Task: estimate the r2SCAN+rVV10 result for amorphous indium-arsenic-tellurium-selenium (8 at.% In, 20 at.% As, 26 at.% Te and 46 at.% Se) (remark: a learned potential made the glass; this method failed its lab check; its conductivities tend to be low).
Answer: thermal conductivity at 100 K from Allen-Feldman theory 0.131 W/mK, thermal conductivity at 150 K from Allen-Feldman theory 0.137 W/mK, thermal conductivity at 200 K from Allen-Feldman theory 0.140 W/mK, thermal conductivity at 250 K from Allen-Feldman theory 0.141 W/mK, thermal conductivity at 400 K from Allen-Feldman theory 0.142 W/mK and thermal conductivity at 500 K from Allen-Feldman theory 0.142 W/mK